At the r²SCAN level, cubic Ra2LaPaO6 [#225] shows a d_NN(Pa–O) of 2.17 Å, a d_NN(La–O) of 2.38 Å and a d_NN(Ra–O) of 3.22 Å. At the r²SCAN level, hexagonal Sc2InSe [#194] shows a d_NN(Sc–Se) of 2.67 Å and a d_NN(Sc–In) of 3.06 Å. According to r2SCAN+rVV10, monoclinic C8H20CdI4N2 [#13] has a d_NN(H–C) of 1.09 Å, a d_NN(N–C) of 1.50 Å and a d_NN(Cd–I) of 2.79 Å. According to r2SCAN+rVV10, triclinic YS2Br2 [#2] has a d_NN(S–S) of 1.99 Å and a d_NN(Y–Br) of 2.78 Å. At the r²SCAN level, triclinic La8IrAu2C [#2] shows a d_NN(La–C) of 2.54 Å, a d_NN(La–Ir) of 2.78 Å and a d_NN(La–Au) of 3.06 Å. At the r2SCAN+rVV10 level, RbLa2AgS4 [Cmcm] shows a d_NN(Ag–S) of 2.53 Å, a d_NN(La–S) of 2.87 Å and a d_NN(Rb–S) of 3.26 Å. According to r2SCAN+rVV10, Ca2AuBi [P4/mmm] has a d_NN(Ca–Au) of 3.14 Å and a d_NN(Ca–Bi) of 3.36 Å. According to r2SCAN+rVV10, C8H10CuN4O6 [P-1] has a d_NN(O–H) of 0.97 Å, a d_NN(N–H) of 1.02 Å, a d_NN(C–H) of 1.07 Å, a d_NN(C–O) of 1.23 Å, a d_NN(C–N) of 1.33 Å and a d_NN(Cu–O) of 1.95 Å. At the r²SCAN level, tetragonal ScHf2Ni9 [#123] shows a d_NN(Hf–Ni) of 2.59 Å, a d_NN(Ni–Ni) of 2.60 Å and a d_NN(Sc–Ni) of 2.60 Å. At the r²SCAN level, Pd3Ag5Au2 [P-1] shows a d_NN(Ag–Ag) of 2.81 Å, a d_NN(Pd–Au) of 2.82 Å and a d_NN(Pd–Ag) of 2.83 Å. According to r²SCAN, Sc2MgAl9 [P4/mmm] has a d_NN(Sc–Al) of 2.88 Å, a d_NN(Al–Al) of 2.89 Å and a d_NN(Mg–Al) of 2.89 Å. According to r2SCAN+rVV10, ZnScTe [R-3m] has a d_NN(Zn–Zn) of 2.52 Å, a d_NN(Zn–Te) of 2.86 Å and a d_NN(Sc–Te) of 2.87 Å. At the r²SCAN level, tetragonal Ti2NbZnN [#123] shows a d_NN(Ti–N) of 2.01 Å, a d_NN(Nb–N) of 2.17 Å and a d_NN(Nb–Zn) of 2.85 Å. According to r²SCAN, Hf2VZn [P4/mmm] has a d_NN(Hf–Zn) of 2.87 Å and a d_NN(Hf–V) of 2.88 Å. According to r2SCAN+rVV10, C6H6ClN [Pnma] has a d_NN(H–N) of 1.01 Å, a d_NN(C–H) of 1.08 Å, a d_NN(C–N) of 1.38 Å, a d_NN(C–C) of 1.39 Å and a d_NN(C–Cl) of 1.75 Å. According to r²SCAN, trigonal BaBiRuO6 [#149] has a d_NN(Ru–O) of 1.95 Å, a d_NN(Bi–O) of 2.13 Å and a d_NN(Ba–O) of 2.70 Å. According to r²SCAN, hexagonal La3RhIrPdSn3 [#174] has a d_NN(Rh–Sn) of 2.81 Å, a d_NN(Ir–Sn) of 2.93 Å, a d_NN(Pd–Sn) of 2.93 Å and a d_NN(La–Ir) of 3.06 Å. According to r2SCAN+rVV10, triclinic C16H15N3OS [#2] has a d_NN(H–N) of 1.04 Å, a d_NN(C–H) of 1.08 Å, a d_NN(C–N) of 1.30 Å, a d_NN(C–O) of 1.36 Å, a d_NN(C–C) of 1.39 Å and a d_NN(C–S) of 1.67 Å. At the r²SCAN level, orthorhombic Sc3Au11 [#71] shows a d_NN(Au–Au) of 2.72 Å and a d_NN(Sc–Au) of 2.78 Å. According to r²SCAN, rhombohedral Ra2LaBiO6 [#148] has a d_NN(Bi–O) of 2.11 Å, a d_NN(La–O) of 2.36 Å and a d_NN(Ra–O) of 2.90 Å. According to r²SCAN, orthorhombic PaCo2SiC [#63] has a d_NN(Co–C) of 1.84 Å, a d_NN(Co–Si) of 2.33 Å and a d_NN(Pa–C) of 2.54 Å. According to r2SCAN+rVV10, monoclinic K2Sc2US6 [#12] has a d_NN(Sc–S) of 2.60 Å, a d_NN(U–S) of 2.69 Å and a d_NN(K–S) of 3.13 Å. At the r²SCAN level, orthorhombic MgRuGa [#38] shows a d_NN(Ru–Ga) of 2.51 Å, a d_NN(Mg–Ga) of 2.69 Å and a d_NN(Mg–Ru) of 2.71 Å. According to r²SCAN, cubic Y2IrAu [#225] has a d_NN(Y–Au) of 3.03 Å and a d_NN(Y–Ir) of 3.03 Å. At the r²SCAN level, PtSO4 [P42/m] shows a d_NN(S–O) of 1.49 Å and a d_NN(Pt–O) of 2.02 Å. At the r²SCAN level, monoclinic Ho(SO4)(OH) [#14] shows a d_NN(H–O) of 0.97 Å, a d_NN(S–O) of 1.46 Å and a d_NN(Ho–O) of 2.23 Å. According to r2SCAN+U, triclinic Sr2CoOsO6 [#2] has a d_NN(Os–O) of 1.90 Å, a d_NN(Co–O) of 2.04 Å and a d_NN(Sr–O) of 2.52 Å. At the r²SCAN level, Nb3Se5 [P1] shows a d_NN(Nb–Se) of 2.48 Å. At the r²SCAN level, orthorhombic GdPdSi [#59] shows a d_NN(Pd–Si) of 2.52 Å, a d_NN(Gd–Pd) of 2.90 Å and a d_NN(Gd–Si) of 2.98 Å. According to r²SCAN, tetragonal GdRuIrSi2 [#119] has a d_NN(Ir–Si) of 2.38 Å, a d_NN(Ru–Si) of 2.38 Å and a d_NN(Gd–Si) of 3.18 Å. At the r²SCAN level, ScZr2P [Cmcm] shows a d_NN(Zr–P) of 2.68 Å and a d_NN(Sc–P) of 2.77 Å. At the r²SCAN level, tetragonal V5CoPt4 [#123] shows a d_NN(V–Co) of 2.53 Å, a d_NN(Pt–Pt) of 2.70 Å and a d_NN(V–V) of 2.70 Å.